Simulation summary

According to DFT-r2SCAN, ScAu2Al2 [P4/nmm] has an ωp of 5.34 eV, an RMS Fermi velocity of 6.53 ×10⁵ m/s, a resistivity–mean free path product (ρλ) of 11.9 ×10⁻¹⁶ Ω m², a minimum plasma frequency of 4.62 eV, a maximum Drude plasma frequency of 5.66 eV and a ρ0λ along the best axis of 10.7 ×10⁻¹⁶ Ω m². According to r²SCAN+rVV10, CsFeScSe3 [Cmcm] has a normalized first moment of the occupied Se 4p projected density of states about EF of -3.33 eV. At the r²SCAN+rVV10 shifted to the HSE06 gap level, TlNdSe2 [R-3m] shows a n(E ⊥ c) at 589 nm of 3.02 and a nc(589 nm) of 3.08. At the revTPSS level, LaNi12B6 [Cmc21] shows a μ_spin(Ni) of 0.00 μ_B.